Computed values

According to DFT (r2SCAN), CoMnRhSi (F-43m) has a formation enthalpy of -0.60 eV atom⁻¹.